r2SCAN+rVV10 gives BaBi2Sb (P4/mmm, no. 123) a spectral extent of optical hyperbolicity of 0.00 eV and an interband ε2 averaged over 800–2500 nm of 48.
MACE-MPA-0+D3(BJ) (machine-learned potential) gives ordered In0.75Ga0.25Se (R3m, no. 160) (-0.8% [11-20] uniaxial strain) a V/N of 29 Å³/atom.
r2SCAN with HSE06's shift predicts that amorphous Si69Ca25Zr6 oxide (remark: a learned potential made the glass) has a calculated Tauc-plot optical bandgap of 5.921 eV and an optical constant n at 633 nm of 1.597.
HSE12s predicts that NbW (Amm2, no. 38) has a calculated energy gap of 0.0 eV.
DFT (r2SCAN) predicts that BaK2O7Ta2 (I4/mmm, no. 139) has a calculated energy gap of 2.6 eV.
DFT (r2SCAN) gives Ga4Ru5V (P4/mmm, no. 123) a 400–700 nm absorption cross section per volume of a sphere in water in the small-particle limit of 11 μm²/μm³ and a 700–1350 nm absorption cross section per volume of a sphere in water in the small-particle limit of 6.3 μm²/μm³.
DFT (r2SCAN) predicts that Au8MnZn5 (I-4, no. 82) has a density of states at the Fermi level with spin-orbit coupling of 0.29 per eV per atom.
DFT (r2SCAN) gives GdYW2Si2C (Cm) an occupied W 5d band center relative to the Fermi level of -2.89 eV, a per-atom electron population of the occupied Si(3p) states of 3.0, an occupied Si 3p band center relative to the Fermi level of -3.41 eV, a per-atom electron population of the occupied C(2p) states of 3.2 and an occupied C 2p band center relative to the Fermi level of -3.62 eV.